Crystal & Symmetry & System & Method & Share of the lattice thermal conductivity that is tunnelling between modes at 300 K by the Boltzmann equation in a learned potential [%] & Share of the heat-carrying phonons' scattering that is by four-phonon collisions at 300 K by the Boltzmann equation in a learned potential [%] & Free path beyond which half of the heat is carried at 300 K by the Boltzmann equation in a learned potential [nm] & Lattice thermal conductivity along a at 300 K by the Boltzmann equation in a learned potential [W/(m K)] & Lattice thermal conductivity along b at 300 K by the Boltzmann equation in a learned potential [W/(m K)] & Lattice thermal conductivity along c at 300 K by the Boltzmann equation in a learned potential [W/(m K)] & experimental value \\
\hline
SiC (carborundum) & F-43m, no. 216 & temperature: 300, grain: 20 & Boltzmann equation in PET-MAD, on a structure that the potential relaxed and DFT didn't & 1.34 & 2.0 & 663.7 & 483.95 & 483.95 & 483.95 & thermal conductivity = 490 W/(m K) (β (3C), single crystal, 300 K) \\